Computed values

* LaScTe3 (Pnma): r²SCAN+rVV10 energy offset between the first and second valence bands 0.07 eV
* Ca2ZnAsP (Cmc21): r2SCAN ε(0) 17
* SrTl(110)/InSb(110): r²SCAN+rVV10 with HSE06 band edges (remark: this method failed a lab check: a barrier's change between two metals on one substrate) Schottky barrier Φ_n -0.272 eV, Schottky barrier Φ_p 0.361 eV
* Zr5Co4Ni (Cmcm), (0 1 0) surface plane, slab: large: r2SCAN H adsorption energy (r2SCAN) -1.02 eV, O adsorption energy (r2SCAN) -2.39 eV, r²SCAN adsorption energy difference ΔE_H* − ΔE_O* 1.37 eV